tetragonal ordered CdSn₀.₅Ge₀.₅As₂ (I4̄2m), +3% shear, axes [110] and [001]
functional: SevenNet-l3i5 (machine-learned potential)
strain energy per atom: 1.729 meV per atom
shear stress: 0.658 GPa

orthorhombic MgCu₂SiSe₄ (Pmn2₁), ε_biax = +3% in the (010) plane
functional: MACE-MPA-0 (machine-learned potential)
strain energy per atom: 10.28 meV per atom
mean biaxial stress (tension positive): 2.431 GPa

LaScTa2O8 (C2), -3% biaxial strain in the (100) plane
functional: r2SCAN+SOC
strain energy per atom: 22.88 meV per atom
mean biaxial stress (tension positive): -10.37 GPa

W3Pd2 (I4/mmm), +2% biaxial strain in the (110) plane
functional: GGA-PBEsol
remark: doubtful
strain energy per atom: 5.245 meV per atom